Calculated properties

1. Al₃SbSe₂ (Immm), P = 0.5 GPa: HSE lowest optical phonon at the zone centre (negative if imaginary) -58.38 cm⁻¹